Calculated properties

Formula & Symmetry & Method & Zero-point energy by PBEsol [meV per atom] & Vibrational entropy at 298 K by PBEsol [J/(mol K)] & Harmonic heat capacity at 298 K by PBEsol [J/(mol K)] \\
\hline
Na$_4$WO$_5$ & #79 & PBEsol, harmonic & 57.9 & 227 & 202 \\